First-principles data

Within DD-RSH-CAM, Cl on O's site in Sr6Pd5O15 (space group C2) (site 4c at 0.14 0.85 0.85) is found to have a (+1/0) CTL above the VBM of 1.83 eV and a (+1/0) CTL below the CBM of 1.91 eV.
$\mathrm{V_{O}}$ in RbLiMoO$_{4}$ (space group Cc, #9) (site 4a at 0.12 0.06 0.78) was studied in r2SCAN with HSE06 band edges, where its (+2/0) CTL above the VBM equals 3.15 eV, its (+2/0) CTL below the CBM equals 2.98 eV, its (0/-1) CTL above the VBM equals 5.89 eV and its (0/-1) CTL below the CBM equals 0.24 eV.
Within r2SCAN with HSE06 band edges, $\mathrm{Vac_{Zn}}$ in BiZn$_{2}$VO$_{6}$ (space group P$\bar{1}$, #2) (site 2i at 0.28 0.91 0.59) (remark: further charges may be stable) is found to have a (+2/-1) CTL above the VBM of 1.03 eV, a (+2/-1) CTL below the CBM of 3.01 eV, a (-1/-2) CTL above the VBM of 1.32 eV and a (-1/-2) CTL below the CBM of 2.72 eV.
Ho on Na's site in Na2Ba2UO2S4 (space group P-1) was studied in r2SCAN with HSE06 band edges (remark: further charges may be stable; 4f levels left out), where its (+2/+1) CTL above the VBM equals 1.09 eV and its (+2/+1) CTL below the CBM equals 1.47 eV.
$\mathrm{V_{Te}}$ in Bi$_{2}$GeTe$_{4}$ (space group R$\bar{3}$m, #166) (site 6c at 0 0 0.13) was studied in DD-RSH-CAM, where its (+2/-2) CTL above the VBM equals 0.51 eV and its (+2/-2) CTL below the CBM equals 0.34 eV.
Within DD-RSH-CAM, $\mathrm{V_{Zn}}$ in ZnIn$_{2}$Se$_{2}$S$_{2}$ (space group P1, #1) (remark: further charges may be stable) is found to have a (-1/-2) CTL above the VBM of 1.51 eV and a (-1/-2) CTL below the CBM of 1.11 eV.
$\mathrm{Mg_{La}}$ in La$_{3}$SbS$_{6}$ (space group Cmc2$_{1}$, #36) (site 8b at 0.19 0.4 0.08) was studied in r2SCAN+rVV10 with HSE06 band edges (remark: further charges may be stable), where its (0/-1) CTL above the VBM equals 0.63 eV and its (0/-1) CTL below the CBM equals 1.35 eV.
S on O's site in amorphous Ta2O5 (mean over sites) was studied in r2SCAN meta-GGA (remark: the same calculation in HSE06 failed its lab check; a learned potential made the glass), where its (+2/+1) CTL above the VBM equals 1.87 eV, its (+1/0) CTL above the VBM equals 1.17 eV, its (0/-1) CTL above the VBM equals 3.67 eV and its (+2/0) CTL above the VBM equals 1.52 eV.
Cu vacancy in BaCu2Se2 (space group Pnma) (site 4c at 0.06 0.25 0.89) was studied in HSE06 hybrid DFT, where its (0/-1) CTL above the VBM equals 0.03 eV and its (0/-1) CTL below the CBM equals 1.66 eV.
$\mathrm{F_{O}}$ in K$_{5}$Y$_{2}$Si$_{4}$O$_{13}$F (space group P2$_{1}$/m, #11) (site 2e at 0.72 0.25 0.49) was studied in HSE06 hybrid DFT, where its (+1/-1) CTL above the VBM equals 4.78 eV and its (+1/-1) CTL below the CBM equals 1.39 eV.
Interstitial As in InAl2As3 (space group Cc) was studied in HSE06 hybrid DFT (remark: further charges may be stable), where its (+3/+2) CTL above the VBM equals 0.22 eV, its (+3/+2) CTL below the CBM equals 1.82 eV, its (+2/+1) CTL above the VBM equals 0.26 eV, its (+2/+1) CTL below the CBM equals 1.78 eV, its (+1/0) CTL above the VBM equals 0.58 eV and its (+1/0) CTL below the CBM equals 1.45 eV.
Within HSE06 hybrid DFT, $\mathrm{S_{As}}$ in Ba$_{2}$GeAs$_{2}$ (space group P2$_{1}$/c, #14) (site 4e at 0.24 0.6 0.66) (remark: further charges may be stable) is found to have a (+1/-1) CTL above the VBM of 0.70 eV and a (+1/-1) CTL below the CBM of 0.21 eV.
Within r2SCAN+rVV10 with HSE06 band edges, $\mathrm{N_{Se}}$ in Zn$_{4}$Te$_{3}$Se (space group P$\bar{4}$3m, #215) is found to have a (0/-1) CTL above the VBM of 0.08 eV and a (0/-1) CTL below the CBM of 2.00 eV.
$\mathrm{Zr_{Al}}$–$\mathrm{Ge_{Al}}$ in alpha-Al$_{2}$O$_{3}$ (space group R$\bar{3}$c, #167) was studied in r2SCAN meta-GGA (remark: some electrons of Ge_Al–Zr_Al(-3) may be the host's own), where its (-2/-3) CTL above the VBM equals 7.16 eV.
$\mathrm{Sc_{i}}$ in perovskite LaScO$_{3}$ was studied in r2SCAN with HSE06 band edges, where its (0/-1) CTL above the VBM equals 5.54 eV and its (0/-1) CTL below the CBM equals 0.31 eV.
Interstitial Sc in AgScSe2 (space group P-3m1) was studied in r2SCAN with HSE06 band edges (remark: further charges may be stable), where its (+3/+2) CTL above the VBM equals 1.38 eV, its (+3/+2) CTL below the CBM equals 0.14 eV, its (+2/+1) CTL above the VBM equals 1.46 eV, its (+2/+1) CTL below the CBM equals 0.06 eV, its (+1/0) CTL above the VBM equals 1.50 eV and its (+1/0) CTL below the CBM equals 0.02 eV.